First-principles data

* PaMnCoSi$_2$ (P4/nmm, tetragonal): r2SCAN meta-GGA average volume per atom 15.2 Å³/atom
* dinickel germanide (P$\bar{6}$2m, hexagonal): r2SCAN meta-GGA average volume per atom 11.7 Å³/atom
* CsWF6 (C2/c): r2SCAN+U average volume per atom 18.9 Å³/atom
* Cs2SeF2Br3Cl (Fmm2): DFT-LDA average volume per atom 27.9 Å³/atom
* C14H12ClNO (Pc): r2SCAN+rVV10 average volume per atom 9.5 Å³/atom
* RhInO$_4$ (P2$_1$/c, monoclinic): HSE06 hybrid DFT average volume per atom 11.5 Å³/atom
* CaPb$_2$Se$_3$ (I4/mmm, tetragonal): r2SCAN meta-GGA average volume per atom 28.6 Å³/atom
* MgLa$_2$SiSe$_6$ (R$\bar{3}$, rhombohedral): DFT (PBEsol) average volume per atom 23.6 Å³/atom